Simulation summary

[r2SCAN] La₂Ag₃Au₂ (space group C2/m, no. 12): nearest neighbours (Ag–Ag) = 2.87 Å, nearest neighbours (Ag–Au) = 2.89 Å, nearest neighbours (La–Au) = 3.06 Å
[r2SCAN] BaNiIn₄ (space group Pmma, no. 51): nearest neighbours (Ni–In) = 2.53 Å, nearest neighbours (Ba–Ni) = 3.56 Å
[r²SCAN+rVV10] SrSb₂O₄ (space group C2/m, no. 12): nearest neighbours (Sb–O) = 1.91 Å, nearest neighbours (Sr–O) = 2.48 Å
[r2SCAN] AgIn₃ (space group R3̄m, no. 166): nearest neighbours (Ag–In) = 2.89 Å, nearest neighbours (In–In) = 3.15 Å
[r2SCAN] La4SnSi (space group P-1): nearest neighbours (Si–Si) = 2.47 Å, nearest neighbours (La–Si) = 3.08 Å, nearest neighbours (La–Sn) = 3.29 Å
[r2SCAN] BaPd₆Ge₄ (space group P6̄m2, no. 187): nearest neighbours (Pd–Ge) = 2.55 Å, nearest neighbours (Ba–Ge) = 3.28 Å
[r2SCAN] Gd₂IrPb (space group P4/mmm, no. 123): nearest neighbours (Gd–Ir) = 2.98 Å, nearest neighbours (Pb–Pb) = 3.43 Å
[r²SCAN+rVV10] Np₂SnCl₈ (space group C2/m, no. 12): nearest neighbours (Np–Cl) = 2.76 Å, nearest neighbours (Sn–Cl) = 2.81 Å